First-principles data

Within r2SCAN, Zr2TaSi2 (#127) is found to have an E_ads(H) from r2SCAN of -1.44 eV, a r2SCAN E_ad(OH) of -2.543 eV and a r2SCAN adsorption energy of H relative to that of OH of 1.11 eV.

A (101)-oriented surface of Ir3Si (#140) was studied in r2SCAN, where its E_ads(H) from r2SCAN equals -0.635 eV.